Simulation summary

AuReO<sub>4</sub> (I4<sub>1</sub>/a)
functional: MACE-MPA-0 (machine-learned potential)
volume of the unit cell: 369.6 Å³
number of atoms in the cell: 24

rhombohedral aluminum carbide (R-3m)
functional: r2SCAN
volume of the unit cell (hexagonal axes, Z = 3): 240.7 Å³

Hg<sub>4</sub>SSe<sub>3</sub> (Pmmm)
functional: PBEsol
volume of the unit cell (8 atoms): 177.3 Å³

HfSnPt<sub>2</sub>S<sub>8</sub> (C2/m)
functional: PET-OMat-S (machine-learned potential)
volume of the unit cell: 532.7 Å³
number of formula units Z: 2

Th<sub>5</sub>Ge<sub>2</sub>S<sub>3</sub> (I4/mmm)
functional: PBE
volume of the unit cell: 508.0 Å³
number of atoms in the cell: 20

Li<sub>5</sub>Al<sub>2</sub> (C2/c)
functional: PET-OMAD-S (machine-learned potential)
volume of the unit cell: 466.2 Å³
number of formula units Z: 4
volume per atom: 16.65 Å³

K<sub>2</sub>V<sub>3</sub>O<sub>8</sub> (P4bm)
functional: r2SCAN+U
volume of the unit cell (Z = 2): 415.5 Å³

copper(II) fluoride (Cmce)
functional: r2SCAN+rVV10
volume of the unit cell: 133.1 Å³
number of atoms in the cell: 12

Cs2AgLuCl6 (Fm-3m)
functional: r2SCAN+rVV10
volume of the unit cell: 1169 Å³
number of atoms in the cell: 40

Co<sub>7</sub>In (Fm-3m)
functional: PET-OMat-S (machine-learned potential)
volume of the unit cell: 385.2 Å³
number of formula units Z: 4

NbCu<sub>2</sub>Ga (P4/mmm)
functional: PET-OMAD-S (machine-learned potential)
volume of the unit cell: 54.82 Å³
number of atoms in the cell: 4

NbNiRuZn (F-43m)
functional: r2SCAN
volume of the unit cell: 222.2 Å³
number of atoms in the cell: 16